Computed values

r²SCAN predicts that B2 Ni8 Si1 (space group C2/m) has a unit-cell volume (22 atoms) of 214.1 Å³ and a volume per atom of 9.730 Å³.

MACE-MPA-0 (machine-learned potential) gives SrNi2GaAl (space group I-4m2) a unit cell volume of 182.2 Å³, a number of formula units Z of 2 and a volume per atom of 18.22 Å³.

MACE-MPA-0 (machine-learned potential) predicts that Ga4 In1 Sb5 (space group Cm) has a unit cell volume of 619.7 Å³, a number of formula units Z of 2 and a volume per atom of 30.99 Å³.

HSE06 predicts that CoAg2Cu2Al5 (space group Cm) has a cell volume V (20 atoms) of 299.7 Å³.

r²SCAN predicts that Cs2 F5 Na1 O1 Zr1 (space group I4mm) has a unit-cell volume of 357.8 Å³, a number of atoms in the cell of 20 and a volume per atom of 17.89 Å³.

r2SCAN+rVV10 gives hafnon (HfSiO₄) a unit-cell volume of 256.3 Å³ and a number of atoms in the cell of 24.

r²SCAN predicts that Ba1 Cu2 O5 Y1 (space group P4/mmm) has a unit cell volume (Z = 1) of 111.7 Å³.

r2SCAN+rVV10 predicts that Ag1 Cu1 Pb1 Te4 Zn1 (space group I4̄) has a cell volume of 489.5 Å³ and a number of formula units Z of 2.

r²SCAN gives Al3 As3 Ga1 In1 Sb2 (space group C222) a unit cell volume of 1060 Å³, a number of formula units Z of 4 and a volume per atom of 26.50 Å³.

HSE06 predicts that Ir2 La1 Nb2 (space group Fmmm) has a unit cell volume (20 atoms) of 420.3 Å³.

r²SCAN gives Si4 Sr1 Y1 (space group I4̄m2) a unit cell volume of 252.2 Å³ and a number of atoms in the cell of 12.

r²SCAN gives orthorhombic SrHfO₃ (space group Pnma) a volume of the conventional unit cell of 273.0 Å³, a number of formula units Z of 4 and a volume per atom of 13.65 Å³.